{"compound": "Fd-3m LuIr2(100) on Pnma Sb2S3(100)", "method": "r2SCAN+rVV10", "remark": "this method failed a lab check: work of separation", "work of separation [J/m^2]": 2.36}
{"compound": "Cs(110) on top of CuAl(11-2)", "method": "r2SCAN+rVV10", "work of separation [J/m^2]": 0.878, "minimum interfacial distance [Å]": 3.37, "contact potential difference Φ(film) − Φ(substrate) [eV]": -2.16}
{"compound": "ZnF2(110) on top of MgSe2(100)", "method": "r2SCAN+rVV10", "work of separation [J/m^2]": 1.15, "minimum interfacial distance [Å]": 1.85, "interface dipole potential [eV]": 0.439}
{"compound": "Im-3m Li(110) on Cmcm YSi(001), fit 2", "method": "r2SCAN+rVV10", "work of separation [J/m^2]": 1.45, "minimum interfacial distance [Å]": 2.55, "contact potential difference Φ(film) − Φ(substrate) [eV]": 0.0802}